Simulation summary

1. amorphous Hf29La10.2O35.9N24.9: r2SCAN+rVV10 (remark: a learned potential made the glass; this method failed its lab check; its conductivities tend to be low) κ_AF at 100 K 0.405 W/mK, κ_AF at 150 K 0.536 W/mK, κ_AF at 200 K 0.633 W/mK, κ_AF at 250 K 0.704 W/mK, κ_AF at 400 K 0.815 W/mK, κ_AF at 500 K 0.849 W/mK
2. Hf2NbAlC4 (Pmmm): PBEsol+DMFT largest long-lived d-shell local moment in the paramagnetic state 0.034 μ_B, maximum short-time (τ = 0) d-shell moment 1.629 μ_B, effective mass enhancement 1.011
3. hexagonal Ba4F14Zn3 (P-62m): r2SCAN meta-GGA E above hull 16 meV per atom, atomisation energy per atom 4.69 eV atom⁻¹, density ρ 5.19 g cm⁻³
4. monoclinic Bi4SnSr (C2/m): r2SCAN+rVV10 distance between the nearest tin and bismuth atoms 3.03 Å, nearest-neighbour Bi–Bi distance 3.14 Å, distance between the nearest strontium and bismuth atoms 3.36 Å
5. orthorhombic CrSCl (chromium sulfide chloride) (Pmmn): r2SCAN+rVV10 shear modulus G 29 GPa, elastic modulus 69 GPa
6. thortveitite-type indium disilicate, Zr_In defect, 1 out of 8: MS0 (remark: doubtful: it includes the strain energy of another functional's geometry) substitution energy -3.54 eV
7. NbPd3 (001) on top of InAs (100): r2SCAN+rVV10 (remark: this method failed a lab check: work of separation) work of separation per unit area 2.85 J/m²
8. orthorhombic ordered Nb0.5Ta0.5Mo2 (Cmmm), shear strain of +3% between the [100] and [001] directions: GGA-PBEsol (remark: without LO-TO splitting) highest Γ-point phonon frequency 270 1/cm
9. NaAlS2 (C2/c): MN12-SX calculated VBM–CBM gap 4.39 eV
10. tetragonal CIrPtY2 (P4/mmm): r2SCAN meta-GGA volume per atom 18.8 Å3/atom
11. orthorhombic CaGaLaO4 (Pnma), valence-band holes: r2SCAN with spin–orbit coupling (remark: The holes are so heavy that they may hop rather than move in bands, which the calculation assumes) thermoelectric power at 600 K and a carrier density of 1e+18 cm⁻³ 797 μV/K, thermoelectric power at 600 K and a carrier density of 1e+19 cm⁻³ 599 μV/K, thermoelectric power at 600 K and a carrier density of 1e+20 cm⁻³ 401 μV/K, thermoelectric power at 600 K and a carrier density of 1e+21 cm⁻³ 206 μV/K
12. orthorhombic B4ScW3 (Pmm2): r2SCAN meta-GGA absorption cross section per unit volume of a small sphere in water from 400 to 700 nm 11 μm²/μm³, absorption cross section per unit volume of a small sphere in water from 700 to 1350 nm 3.8 μm²/μm³
13. P-3m1 Sb2Te(0001) on R-3m RbPrSe2(0001): r2SCAN+rVV10 minimum atom–atom distance between film and substrate 3.81 Å, interfacial dipole 2.41 eV
14. hexagonal Ge2Mn6Sn4Zr (P6/mmm), recoil-free γ-ray resonance absorption by tin-119: r2SCAN meta-GGA average Mössbauer isomer shift (IS) referenced to CaSnO3 or SnO2 1.91 mm/s
15. monoclinic AgAlLa4Zn2 (C2): WC (remark: doubtful: it includes the strain energy of another functional's geometry) formation energy -0.24 eV atom⁻¹
16. monoclinic IrLi4O6Zr (C2): HSE06 hybrid DFT largest unsigned sphere-projected magnetic moment among iridium sites 0.52 μ_B
17. rhombohedral CeLi3Se3 (R-3): r2SCAN meta-GGA volume per atom 23.7 Å3/atom
18. rhombohedral CoO8P2Sr (R-3): HSE06 hybrid DFT calculated smallest valence-to-conduction band separation at the same k-point 2.52 eV
19. C10H10Br4N2Pt (C2/m): rVV10 formation energy -0.24 eV atom⁻¹
20. trigonal Bi2Cd2Sr (P-3m1): MS2 near-Fermi-level density of states (DOS, window half-width ≈ 0.2 eV) 0.057 states/eV per atom
21. triclinic B2GaNiO6 (P-1): r2SCAN+U phonon free energy at 50 K 103 meV per atom, phonon free energy at 100 K 102 meV per atom, phonon free energy at 200 K 98 meV per atom, phonon free energy at 298 K 88 meV per atom, phonon free energy at 600 K 28 meV per atom, phonon free energy at 1000 K -102 meV per atom
22. monoclinic Dy2OS2 (P2_1/c), S_O defect, at the allowed chemical potentials that minimize its formation energy: r2SCAN with HSE06 band edges formation energy (charge 0, Fermi level at VBM) 1.72 eV
23. cubic Ga2OTi6 (Fm-3m), (100)-oriented surface, Ti2Ga2 termination above Ti4O, from the bulk band edges: HSE06 hybrid DFT surface electron affinity (EA) 3.44 eV
24. monoclinic F8KRb2Sn (P2/m): r2SCAN meta-GGA E above hull 59 meV per atom, atomisation energy per atom 3.76 eV atom⁻¹, density ρ 3.42 g cm⁻³, formation energy with SOC -2.701 eV atom⁻¹
25. tetragonal Al5Bi2PSb2 (I-4m2): N12 (remark: doubtful: it includes the strain energy of another functional's geometry) formation energy 0.06 eV atom⁻¹
26. monoclinic MnO5Pa (C2/c): HSE06 hybrid DFT calculated VBM–CBM gap 0.00 eV
27. orthorhombic Al4FeRhY2 (Amm2): r2SCAN meta-GGA bare plasma frequency ω_pl 2.77 eV, rms electron group velocity at E_F 2.90 ×10⁵ m/s, interconnect figure of merit ρλ 19.8 ×10⁻¹⁶ Ω m², min. plasma freq. 1.99 eV, largest principal plasma frequency 3.40 eV, best-axis ρλ 13.2 ×10⁻¹⁶ Ω m²
28. In2O3 (C2/m): r2SCAN meta-GGA calculated VBM–CBM gap 1.15 eV [experiment: In2O3 (Ia-3): band gap = 2.89 eV]
29. monoclinic F13Hf2Na5 (C2/m), Nb_Hf defect: r2SCAN with HSE06 band edges ε(1-/0) − E_v 6.84 eV
30. CdSnO3 (R-3), at 10 GPa: vdW-DF2 (remark: doubtful) hole effective mass (harmonic mean over directions) 2.820 m₀
31. tetragonal AlCuNi2 (I4/mmm), +1% equibiaxial strain in (001): HSE06 hybrid DFT lowest Γ-point phonon frequency excluding acoustic modes (imaginary reported as negative) 193.4 1/cm
32. monoclinic Ga3RhSc3 (C2/m): r2SCAN meta-GGA DOS at the Fermi level 0.45 per eV per atom